{"compound": "SrPbCdO2Br2", "space_group": "Cm", "method": "r²SCAN", "Sr a-axis RMS displacement at 298 K [Å]": 0.131, "root-mean-square displacement of strontium atoms along b at 298 K [Å]": 0.099, "rms thermal displacement of Sr atoms parallel to c at 298 K [Å]": 0.113, "Pb a-axis RMS displacement at 298 K [Å]": 0.111, "root-mean-square displacement of lead atoms along b at 298 K [Å]": 0.106, "rms thermal displacement of Pb atoms parallel to c at 298 K [Å]": 0.103}
{"compound": "Mg2AlCr3S8", "space_group": "R-3m, #166", "method": "r²SCAN", "rms thermal displacement of Mg atoms parallel to c at 298 K [Å]": 0.090, "square root of the mean-square displacement (MSD) of Mg along an axis normal to c at 298 K [Å]": 0.092, "rms thermal displacement of Al atoms parallel to c at 298 K [Å]": 0.080, "square root of the mean-square displacement (MSD) of Al along an axis normal to c at 298 K [Å]": 0.090, "rms thermal displacement of Cr atoms parallel to c at 298 K [Å]": 0.076, "square root of the mean-square displacement (MSD) of Cr along an axis normal to c at 298 K [Å]": 0.077}
{"compound": "dravite (NaMg3Al6Si6O18(BO3)3(OH)4)", "method": "r²SCAN", "rms thermal displacement of Na atoms parallel to c at 298 K [Å]": 0.092, "square root of the mean-square displacement (MSD) of Na along an axis normal to c at 298 K [Å]": 0.150, "rms thermal displacement of Mg atoms parallel to c at 298 K [Å]": 0.082, "square root of the mean-square displacement (MSD) of Mg along an axis normal to c at 298 K [Å]": 0.066, "rms thermal displacement of Al atoms parallel to c at 298 K [Å]": 0.062, "square root of the mean-square displacement (MSD) of Al along an axis normal to c at 298 K [Å]": 0.061}
{"compound": "YMgScSe4", "space_group": "Imma, #74", "method": "r²SCAN+rVV10", "Sc a-axis RMS displacement at 298 K [Å]": 0.098, "root-mean-square displacement of scandium atoms along b at 298 K [Å]": 0.108, "rms thermal displacement of Sc atoms parallel to c at 298 K [Å]": 0.101, "Se a-axis RMS displacement at 298 K [Å]": 0.099, "root-mean-square displacement of selenium atoms along b at 298 K [Å]": 0.104, "rms thermal displacement of Se atoms parallel to c at 298 K [Å]": 0.101}
{"compound": "Y4Zr3O12", "space_group": "P-1, #2", "method": "r²SCAN", "O a-axis RMS displacement at 298 K [Å]": 0.074, "root-mean-square displacement of oxygen atoms along b at 298 K [Å]": 0.075, "rms thermal displacement of O atoms parallel to c at 298 K [Å]": 0.082}
{"compound": "Ba6As3O", "space_group": "Cmc21", "method": "r²SCAN+rVV10", "O a-axis RMS displacement at 298 K [Å]": 0.155, "root-mean-square displacement of oxygen atoms along b at 298 K [Å]": 0.142, "rms thermal displacement of O atoms parallel to c at 298 K [Å]": 0.124}
{"compound": "Li2MnSiO4", "space_group": "Pmn21", "method": "r²SCAN+U", "Si a-axis RMS displacement at 298 K [Å]": 0.065, "root-mean-square displacement of silicon atoms along b at 298 K [Å]": 0.071, "rms thermal displacement of Si atoms parallel to c at 298 K [Å]": 0.071, "O a-axis RMS displacement at 298 K [Å]": 0.082, "root-mean-square displacement of oxygen atoms along b at 298 K [Å]": 0.085, "rms thermal displacement of O atoms parallel to c at 298 K [Å]": 0.087}
{"compound": "GdMnGe2O7", "space_group": "Cmme, #67", "method": "r²SCAN+U", "Ge a-axis RMS displacement at 298 K [Å]": 0.069, "root-mean-square displacement of germanium atoms along b at 298 K [Å]": 0.068, "rms thermal displacement of Ge atoms parallel to c at 298 K [Å]": 0.058, "O a-axis RMS displacement at 298 K [Å]": 0.085, "root-mean-square displacement of oxygen atoms along b at 298 K [Å]": 0.074, "rms thermal displacement of O atoms parallel to c at 298 K [Å]": 0.077}
{"compound": "Ba2WO3F4", "space_group": "Cc", "method": "r²SCAN", "Ba a-axis RMS displacement at 298 K [Å]": 0.095, "root-mean-square displacement of barium atoms along b at 298 K [Å]": 0.096, "rms thermal displacement of Ba atoms parallel to c at 298 K [Å]": 0.095, "W a-axis RMS displacement at 298 K [Å]": 0.078, "root-mean-square displacement of tungsten atoms along b at 298 K [Å]": 0.077, "rms thermal displacement of W atoms parallel to c at 298 K [Å]": 0.069}
{"compound": "Sr3AgF7", "space_group": "Cmcm, #63", "method": "r²SCAN", "Ag a-axis RMS displacement at 298 K [Å]": 0.168, "root-mean-square displacement of silver atoms along b at 298 K [Å]": 0.146, "rms thermal displacement of Ag atoms parallel to c at 298 K [Å]": 0.212, "Sr a-axis RMS displacement at 298 K [Å]": 0.096, "root-mean-square displacement of strontium atoms along b at 298 K [Å]": 0.112, "rms thermal displacement of Sr atoms parallel to c at 298 K [Å]": 0.092}
{"compound": "InSiS3", "space_group": "P-31m, #162", "method": "r²SCAN+rVV10", "rms thermal displacement of In atoms parallel to c at 298 K [Å]": 0.155, "square root of the mean-square displacement (MSD) of In along an axis normal to c at 298 K [Å]": 0.092, "rms thermal displacement of Si atoms parallel to c at 298 K [Å]": 0.127, "square root of the mean-square displacement (MSD) of Si along an axis normal to c at 298 K [Å]": 0.085, "rms thermal displacement of S atoms parallel to c at 298 K [Å]": 0.134, "square root of the mean-square displacement (MSD) of S along an axis normal to c at 298 K [Å]": 0.095}
{"compound": "manganotantalite (MnTa2O6)", "method": "r²SCAN+U", "Mn a-axis RMS displacement at 298 K [Å]": 0.078, "root-mean-square displacement of manganese atoms along b at 298 K [Å]": 0.082, "rms thermal displacement of Mn atoms parallel to c at 298 K [Å]": 0.076, "Ta a-axis RMS displacement at 298 K [Å]": 0.060, "root-mean-square displacement of tantalum atoms along b at 298 K [Å]": 0.061, "rms thermal displacement of Ta atoms parallel to c at 298 K [Å]": 0.056}
{"compound": "Na5PuO6", "space_group": "C2/m, #12", "method": "r²SCAN", "O a-axis RMS displacement at 298 K [Å]": 0.091, "root-mean-square displacement of oxygen atoms along b at 298 K [Å]": 0.089, "rms thermal displacement of O atoms parallel to c at 298 K [Å]": 0.093}
{"compound": "KHoMo2O8", "space_group": "Pbcn, #60", "method": "r²SCAN", "Mo a-axis RMS displacement at 298 K [Å]": 0.082, "root-mean-square displacement of molybdenum atoms along b at 298 K [Å]": 0.093, "rms thermal displacement of Mo atoms parallel to c at 298 K [Å]": 0.105, "O a-axis RMS displacement at 298 K [Å]": 0.114, "root-mean-square displacement of oxygen atoms along b at 298 K [Å]": 0.116, "rms thermal displacement of O atoms parallel to c at 298 K [Å]": 0.118}
{"compound": "FeRh2Se4", "space_group": "C2/m, #12", "method": "r²SCAN", "Se a-axis RMS displacement at 298 K [Å]": 0.089, "root-mean-square displacement of selenium atoms along b at 298 K [Å]": 0.080, "rms thermal displacement of Se atoms parallel to c at 298 K [Å]": 0.079}
{"compound": "Ag2Zn(CO3)2", "space_group": "R-3, #148", "method": "r²SCAN", "rms thermal displacement of O atoms parallel to c at 298 K [Å]": 0.152, "square root of the mean-square displacement (MSD) of O along an axis normal to c at 298 K [Å]": 0.112}